DFT (r2SCAN) gives Tl5Ce3 (space group Cmcm) a mean Bader charge (Ce) of 1.37 e and a mean Bader charge (Tl) of -0.82 e. DFT (r2SCAN) gives Ti5La4Ba2O18 (space group R3m) a mean Bader charge (Ba) of 1.56 e, a mean Bader charge (La) of 2.18 e, a mean Bader charge (Ti) of 2.31 e and a mean Bader charge (O) of -1.30 e. DFT (r2SCAN) gives Ni2Se3 (space group R-3c) a mean Bader charge (Ni) of 0.50 e and a mean Bader charge (Se) of -0.33 e. DFT (r2SCAN) gives NiTi2 (space group I4/mcm) a mean Bader charge (Ti) of 0.84 e and a mean Bader charge (Ni) of -1.67 e. DFT (r2SCAN) predicts that La2MgPt3Al4 (space group P-4m2) has a mean Bader charge (La) of 1.55 e, a mean Bader charge (Mg) of 1.47 e, a mean Bader charge (Pt) of -3.12 e and a mean Bader charge (Al) of 1.19 e. r²SCAN+U gives MnGdGe2O7 (space group Cmme) a mean Bader charge (Gd) of 2.24 e, a mean Bader charge (Mn) of 1.87 e, a mean Bader charge (Ge) of 2.48 e and a mean Bader charge (O) of -1.30 e. r²SCAN+rVV10 gives Cs4TlSbCl12 (space group I41/amd) a mean Bader charge (Cs) of 0.87 e, a mean Bader charge (Tl) of 1.37 e, a mean Bader charge (Sb) of 2.33 e and a mean Bader charge (Cl) of -0.60 e. DFT (r2SCAN) predicts that Cs3Ag2PdF9 (space group P-3m1) has a mean Bader charge (Cs) of 0.92 e, a mean Bader charge (Ag) of 0.98 e, a mean Bader charge (Pd) of 1.61 e and a mean Bader charge (F) of -0.70 e. DFT (r2SCAN) predicts that CoPr3Ge2 (space group Pnma) has a mean Bader charge (Pr) of 1.30 e, a mean Bader charge (Co) of -0.66 e and a mean Bader charge (Ge) of -1.62 e. DFT (r2SCAN) predicts that Zn4AuAg3 (space group I4/mmm) has a mean Bader charge (Ag) of -0.24 e, a mean Bader charge (Au) of -0.80 e and a mean Bader charge (Zn) of 0.38 e. DFT (r2SCAN) gives Ni5Co2Mn (space group Fmm2) a mean Bader charge (Mn) of 0.66 e, a mean Bader charge (Co) of 0.13 e and a mean Bader charge (Ni) of -0.19 e. DFT (r2SCAN) predicts that CuAl2-type dimanganese boride has a mean Bader charge (Mn) of 0.42 e and a mean Bader charge (B) of -0.84 e. DFT (r2SCAN) predicts that Sn2ZnRh2 (space group P4/mbm) has a mean Bader charge (Rh) of -0.75 e, a mean Bader charge (Zn) of 0.35 e and a mean Bader charge (Sn) of 0.58 e. DFT (r2SCAN) predicts that TmAlSi (space group Cmcm) has a mean Bader charge (Tm) of 1.46 e, a mean Bader charge (Al) of 0.86 e and a mean Bader charge (Si) of -2.33 e. r²SCAN+U+rVV10 gives InMnSrBr5 (space group C2/c) a mean Bader charge (Sr) of 1.59 e, a mean Bader charge (Mn) of 1.32 e, a mean Bader charge (In) of 0.77 e and a mean Bader charge (Br) of -0.74 e. DFT (r2SCAN) gives ZnRuSc (space group Imma) a mean Bader charge (Sc) of 1.52 e, a mean Bader charge (Ru) of -1.22 e and a mean Bader charge (Zn) of -0.30 e. DFT (r2SCAN) predicts that LaPS (space group Pnma) has a mean Bader charge (La) of 1.82 e, a mean Bader charge (P) of -0.56 e and a mean Bader charge (S) of -1.26 e. DFT (r2SCAN) predicts that SmLuS3 (space group Cmcm) has a mean Bader charge (Sm) of 1.97 e, a mean Bader charge (Lu) of 1.99 e and a mean Bader charge (S) of -1.32 e. DFT (r2SCAN) gives InAg6MgBa2 (space group C2/m) a mean Bader charge (Ba) of 1.31 e, a mean Bader charge (Mg) of 1.36 e, a mean Bader charge (Ag) of -0.65 e and a mean Bader charge (In) of -0.06 e. DFT (r2SCAN) gives RuSr2LiO6 (space group P2_1/c) a mean Bader charge (Li) of 0.90 e, a mean Bader charge (Sr) of 1.65 e, a mean Bader charge (Ru) of 2.35 e and a mean Bader charge (O) of -1.09 e. r²SCAN+rVV10 predicts that ordered K0.5Li0.5AlCl4 (space group R-3) has a mean Bader charge (K) of 0.90 e, a mean Bader charge (Li) of 0.92 e, a mean Bader charge (Al) of 2.46 e and a mean Bader charge (Cl) of -0.84 e. DFT (r2SCAN) predicts that CuPt15Cr4 (space group P4/mmm) has a mean Bader charge (Cr) of 1.20 e, a mean Bader charge (Pt) of -0.35 e and a mean Bader charge (Cu) of 0.48 e. r²SCAN+rVV10 predicts that ordered SnSe0.8S0.2 (space group I4/mmm) has a mean Bader charge (Sn) of 0.94 e, a mean Bader charge (Se) of -0.91 e and a mean Bader charge (S) of -1.05 e. r²SCAN+rVV10 gives Sm2BaTe4 (space group Pnma) a mean Bader charge (Ba) of 1.42 e, a mean Bader charge (Sm) of 1.77 e and a mean Bader charge (Te) of -1.24 e.